With DFT (PBEsol), we obtain for tetragonal Ba2HFI2 in P-4m2 a unit cell volume of 164.8 Å³, a number of formula units Z of 1 and a volume per atom of 27.47 Å³.

Calculations on BaCuSn in #194 with MACE-MPA-0 (machine-learned potential) yield a cell volume V of 182.8 Å³ and a number of atoms in the cell of 6.

With DFT (r2SCAN), we obtain for Mg2SiGeO6 in P1 a volume of the conventional unit cell (10 atoms) of 106.9 Å³.

With DFT (r2SCAN), we obtain for Pd$_{12}$Sn$_{3}$Sb in #25 a conventional cell volume (Z = 1) of 257.7 Å³.